First-principles data

At the PET-OMat-S (machine-learned potential) level, YIr3AlB (P63/mmc) shows a G_Hill of 94.79 GPa, an E_VRH of 245.3 GPa, a highest phonon frequency at q = 0 for the cell used in the calculation of 553.0 cm^-1, a VRH Poisson's ratio of 0.294, a longitudinal sound velocity vl (polycrystalline) of 5.087 km s⁻¹ and a shear sound speed (polycrystalline) of 2.748 km s⁻¹. According to LAK, NiSiGe (F-43m) (on the lattice of NiAlGe) has a magnetic moment per atom of 0.00 μ_B/atom. At the r2SCAN level, the neutral V_Ge defect in BaGe2P2 (P42mc) (4e (0.17, 0.5, 0.62), Ge-rich environment) (remark: ends as P on Ge's site beside a vacancy of P) shows a total magnetic moment change ΔM of 0.0 μB. According to HSE06, the Ta_W-O_Se complex in 2H-WSe2 (P63/mmc) has a (0/−) CTL above the VBM of 0.15 eV and a (0/−) CTL below the CBM of 1.30 eV. At the HSE06 level, Hf on In's site next to a vacancy of In in InGaZnO4 (P2/m) (an ordered alloy) (remark: Hf_In–v_In can rearrange into a lower defect) shows a total magnetic moment in charge state -1 of 1 μB and a total magnetic moment in charge state -2 of 0 μB. At the PBEsol level, Ba2SrIn2As4 (C2/m) (+2.4% biaxial strain in the (001) plane) shows a strain energy Es of 7.271 meV/atom and a half-trace of the in-plane stress tensor (compression negative) of 1.615 GPa. According to HSE06, ordered LiSi1.5Ge0.5As3 (P1) has a computed band gap of 0.54 eV. At the PBEsol level, AgMgZnGaS4 (I-4) shows a volume per atom of 20.9 A^3/atom.